First-principles data

## FePt (R-3m, No. 166)
DFT-PBEsol results
unit cell volume (hexagonal axes): 80.98 Å³
number of formula units Z: 3

## AgCo2BO4 (I-42m, No. 121)
DFT-HSE06 results
remark: not the ground state
unit cell volume: 167.1 Å³
number of formula units Z: 2
volume per atom: 10.44 Å³

## ZrBi2 (Pnma, No. 62)
DFT-r2SCAN results
unit cell volume (12 atoms): 323.9 Å³
volume per atom: 26.99 Å³

## SiGe5N8 (Cc, No. 9)
PET-OMat-S (machine-learned potential) results
unit cell volume (56 atoms): 692.7 Å³
volume per atom: 12.37 Å³